First-principles data

compound	symmetry	method	result
orthorhombic Y4In5S13	No. 55	DFT (r2SCAN)	states at the Fermi level per eV per atom of its element (Y 4d) 0.28; states at the Fermi level per eV per atom of its element (In 5s) 0.19; states at the Fermi level per eV per atom of its element (In 5p) 0.039; states at the Fermi level per eV per atom of its element (S 3p) 0.052
tetragonal MgTi2Pd9	No. 123	DFT (r2SCAN)	states at the Fermi level per eV per atom of its element (Ti 3d) 0.68; states at the Fermi level per eV per atom of its element (Pd 4d) 0.45
tetragonal HfPt5P	No. 123	DFT (r2SCAN)	states at the Fermi level per eV per atom of its element (Hf 5d) 0.19; states at the Fermi level per eV per atom of its element (Pt 5d) 0.27; states at the Fermi level per eV per atom of its element (P 3p) 0.36
monoclinic Sr4Ag3Au5	No. 6	DFT (r2SCAN)	states at the Fermi level per eV per atom of its element (Sr 4d) 0.35; states at the Fermi level per eV per atom of its element (Ag 4d) 0.025; states at the Fermi level per eV per atom of its element (Au 5d) 0.038
tetragonal Ca2ScPt4Si3	No. 115	DFT (r2SCAN)	states at the Fermi level per eV per atom of its element (Ca 3d) 0.30; states at the Fermi level per eV per atom of its element (Sc 3d) 0.55; states at the Fermi level per eV per atom of its element (Pt 5d) 0.29; states at the Fermi level per eV per atom of its element (Si 3p) 0.39
orthorhombic Sr3Pd3Ga2	No. 62	DFT (r2SCAN)	states at the Fermi level per eV per atom of its element (Sr 4d) 0.31; states at the Fermi level per eV per atom of its element (Pd 4d) 0.11; states at the Fermi level per eV per atom of its element (Ga 4s) 0.031; states at the Fermi level per eV per atom of its element (Ga 4p) 0.50
tetragonal Ca3YCo8P8	No. 123	DFT (r2SCAN)	states at the Fermi level per eV per atom of its element (Ca 3d) 0.25; states at the Fermi level per eV per atom of its element (Y 4d) 0.41; states at the Fermi level per eV per atom of its element (Co 3d) 0.56; states at the Fermi level per eV per atom of its element (P 3p) 0.20
orthorhombic TiPd2Zn	No. 59	DFT (r2SCAN)	states at the Fermi level per eV per atom of its element (Ti 3d) 1.21; states at the Fermi level per eV per atom of its element (Pd 4d) 0.22; states at the Fermi level per eV per atom of its element (Zn 3d) 0.011
orthorhombic Ti6CuC4	No. 63	DFT (r2SCAN)	states at the Fermi level per eV per atom of its element (Ti 3d) 0.53; states at the Fermi level per eV per atom of its element (Cu 3d) 0.15; states at the Fermi level per eV per atom of its element (C 2p) 0.071
orthorhombic ordered CeGa0.5Al2.5	No. 38	DFT (r2SCAN)	states at the Fermi level per eV per atom of its element (Ce 5d) 0.47; states at the Fermi level per eV per atom of its element (Ce 4f) 1.52; states at the Fermi level per eV per atom of its element (Ga 4s) 0.024; states at the Fermi level per eV per atom of its element (Ga 4p) 0.18; states at the Fermi level per eV per atom of its element (Al 3p) 0.21
cubic AcPd4Cd	No. 216	DFT (r2SCAN)	states at the Fermi level per eV per atom of its element (Ac 6d) 0.27; states at the Fermi level per eV per atom of its element (Ac 5f) 0.091; states at the Fermi level per eV per atom of its element (Pd 4d) 0.51; states at the Fermi level per eV per atom of its element (Cd 4d) 0.003
hexagonal La3IrGa3Sn2	No. 189	DFT (r2SCAN)	states at the Fermi level per eV per atom of its element (La 5d) 0.46; states at the Fermi level per eV per atom of its element (La 4f) 0.060; states at the Fermi level per eV per atom of its element (Ir 5d) 0.52; states at the Fermi level per eV per atom of its element (Ga 4s) 0.090; states at the Fermi level per eV per atom of its element (Ga 4p) 0.19; states at the Fermi level per eV per atom of its element (Sn 5s) 0.045
rhombohedral Sc2Rh4GaSn	No. 166	DFT (r2SCAN)	states at the Fermi level per eV per atom of its element (Sc 3d) 0.38; states at the Fermi level per eV per atom of its element (Rh 4d) 0.85; states at the Fermi level per eV per atom of its element (Ga 4s) 0.016; states at the Fermi level per eV per atom of its element (Ga 4p) 0.39; states at the Fermi level per eV per atom of its element (Sn 5s) 0.015; states at the Fermi level per eV per atom of its element (Sn 5p) 0.62
hexagonal ErAgSn	No. 186	DFT (r2SCAN)	states at the Fermi level per eV per atom of its element (Er 5d) 0.23; states at the Fermi level per eV per atom of its element (Ag 4d) 0.026; states at the Fermi level per eV per atom of its element (Sn 5s) 0.003; states at the Fermi level per eV per atom of its element (Sn 5p) 0.077
trigonal La6Rh20P13	No. 147	DFT (r2SCAN)	states at the Fermi level per eV per atom of its element (La 5d) 0.61; states at the Fermi level per eV per atom of its element (La 4f) 0.083; states at the Fermi level per eV per atom of its element (Rh 4d) 0.78; states at the Fermi level per eV per atom of its element (P 3p) 0.32
HfRuGe	P-62m	DFT (r2SCAN)	states at the Fermi level per eV per atom of its element (Hf 5d) 0.36; states at the Fermi level per eV per atom of its element (Ru 4d) 0.48; states at the Fermi level per eV per atom of its element (Ge 4s) 0.014; states at the Fermi level per eV per atom of its element (Ge 4p) 0.16
Ca3Ag2	P4/mbm	DFT (r2SCAN)	states at the Fermi level per eV per atom of its element (Ca 3d) 0.68; states at the Fermi level per eV per atom of its element (Ag 4d) 0.032
ZrPd4Pt	Cmmm	DFT (r2SCAN)	states at the Fermi level per eV per atom of its element (Zr 4d) 0.30; states at the Fermi level per eV per atom of its element (Pd 4d) 0.30; states at the Fermi level per eV per atom of its element (Pt 5d) 0.34
monoclinic La2PdPtAu	No. 11	DFT (r2SCAN)	states at the Fermi level per eV per atom of its element (La 5d) 0.89; states at the Fermi level per eV per atom of its element (La 4f) 0.087; states at the Fermi level per eV per atom of its element (Pd 4d) 0.19; states at the Fermi level per eV per atom of its element (Pt 5d) 0.17; states at the Fermi level per eV per atom of its element (Au 5d) 0.063
orthorhombic Sc4SBr6	No. 55	r2SCAN+rVV10	states at the Fermi level per eV per atom of its element (Sc 3d) 0.78; states at the Fermi level per eV per atom of its element (S 3p) 0.020; states at the Fermi level per eV per atom of its element (Br 4p) 0.029
cubic Rb2AgPdF6	No. 225	DFT (r2SCAN)	states at the Fermi level per eV per atom of its element (Ag 4d) 0.25; states at the Fermi level per eV per atom of its element (Pd 4d) 0.54; states at the Fermi level per eV per atom of its element (F 2p) 0.089
Y2Mg3In3	Pmmm	DFT (r2SCAN)	states at the Fermi level per eV per atom of its element (Y 4d) 0.87; states at the Fermi level per eV per atom of its element (In 5s) 0.018; states at the Fermi level per eV per atom of its element (In 5p) 0.35
tetragonal Ca5AgIn4	No. 123	DFT (r2SCAN)	states at the Fermi level per eV per atom of its element (Ca 3d) 0.39; states at the Fermi level per eV per atom of its element (Ag 4d) 0.026; states at the Fermi level per eV per atom of its element (In 5s) 0.048; states at the Fermi level per eV per atom of its element (In 5p) 0.49
monoclinic Y2Mn2C3	No. 12	DFT (r2SCAN)	states at the Fermi level per eV per atom of its element (Y 4d) 0.27; states at the Fermi level per eV per atom of its element (Mn 3d) 0.61; states at the Fermi level per eV per atom of its element (C 2p) 0.14